Crystal	Symmetry	Theory	max. EO coefficient rij [pm/V]	Maximum n³r [pm/V]	Maximum electro-optic figure of merit n³r/ε (ε along the field) [pm/V]
SrScSi4N7	P6_3mc, #186	DFT-r2SCAN	1.19	13.0	0.95
LiC3O3N3H3Cl	R3m, #160	r2SCAN and r2SCAN+rVV10	0.64	2.50	0.58